DFT results

With HSE06 hybrid DFT, we obtain for BaO5Se2 (space group P2_1/c, No. 14) a computed least direct gap of 5.11 eV, a computed band gap with spin-orbit coupling of 5.09 eV, a density of 4.64 g/cm³ and an energy above competing phases of -25 meV/atom.
With r²SCAN+U, we obtain for CuFO3Sb (space group P-1, No. 2) a quadrupole coupling size (Sb) of 251 MHz, a highest NQR line (Sb) of 74.4 MHz, a field gradient Vzz (F) of 12.6 ×10²¹ V/m² and a field gradient's asymmetry (F) of 0.53.